First-principles data

HgBeGe2P4 (Fmm2, no. 42)
functional: r2SCAN
energy relative to the ordered I-4 structure: 8.903 meV atom⁻¹